ZrTaN2 (P-6m2, #187) by MACE-MPA-0 (machine-learned potential) -> cell volume V (4 atoms) 45.45 Å³
BaSrSnBiO6 (F-43m) by MACE-MPA-0 (machine-learned potential) -> cell volume (Z = 4) 627.8 Å³, volume per atom 15.69 Å³
TiW (Cmmm, #65) by PET-OMat-S (machine-learned potential) -> conventional cell volume (4 atoms) 64.89 Å³
ScGa3N4 (Cm, #8) by r²SCAN -> unit cell volume 193.9 Å³, number of formula units Z 2, volume per atom 12.12 Å³